At the r2SCAN level, BaCa$_{4}$Au$_{4}$ (P4$_{2}$/n) shows a quadrupole coupling size (Ca) of 1.62 MHz and a highest NQR line (Ca) of 0.325 MHz. At the a dielectric-dependent hybrid + SOC level, the LaScO$_{3}$/KTaO$_{3}$ heterojunction on LaScO$_{3}$(001) shows a hole barrier from the first layer into the second of -0.062 eV, a calculated first layer's gap of 6.168 eV and a calculated second layer's gap of 3.646 eV.